Calculated properties

MAX-phase CGeTi2 / BLYP / unit cell volume 112.0 Å³ / number of atoms in the cell 8
Bi3Sb2Se2 (space group #12) / PET-OMAD-S (machine-learned potential) / cell volume (14 atoms) 435.3 Å³
Ac4In3 (space group #220) / GGA-PBE / cell volume V (Z = 4) 1064 Å³
AsGa8P7 (space group #156) / PET-OMat-S (machine-learned potential) / unit cell volume 339.8 Å³ / number of formula units Z 1